DFT results

GGA-PBEsol gives delta′-NbN [P6_3/mmc, no. 194] a unit cell volume (Z = 2) of 41.69 Å³.
r2SCAN+U predicts that CaNi2TeO6 [R3, no. 146] has a unit cell volume (hexagonal axes) of 343.8 Å³ and a number of atoms in the cell of 30.
r2SCAN+SOC predicts that MgScAu [P-62m] has a unit cell volume of 179.3 Å³ and a number of formula units Z of 3.
MACE-MPA-0 (machine-learned potential) gives MnPd5Ni6 [Pmm2, no. 25] a unit cell volume of 157.9 Å³, a number of formula units Z of 1 and a volume per atom of 13.16 Å³.
vdW-DF3-opt1 gives Y2Ir2Ga [Immm, no. 71] a unit cell volume of 197.3 Å³ and a number of formula units Z of 2.
r2SCAN+rVV10 gives CsRbH2Br4 [C2/m, no. 12] a unit cell volume of 559.8 Å³ and a number of formula units Z of 2.
r²SCAN gives WCo2RuP4 [P-6m2, no. 187] a unit cell volume of 103.4 Å³ and a number of atoms in the cell of 8.
r²SCAN predicts that Hf10TaNbSi20As4 [P-1, no. 2] has a unit cell volume (72 atoms) of 1184 Å³ and a volume per atom of 16.44 Å³.
HSE predicts that BaZn2P2 [Fmmm, no. 69] has a unit cell volume of 413.5 Å³, a number of formula units Z of 4 and a volume per atom of 20.68 Å³.
r2SCAN+rVV10 gives Sb2SeSTe [P2/m] a unit cell volume of 279.8 Å³ and a number of atoms in the cell of 10.
r²SCAN predicts that MgCu2Ag [P3, no. 143] has a unit cell volume of 359.0 Å³ and a number of atoms in the cell of 24.
r2SCAN+U predicts that Cu2FeO2(BO3) [P21/c] has a unit cell volume of 352.8 Å³ and a number of atoms in the cell of 36.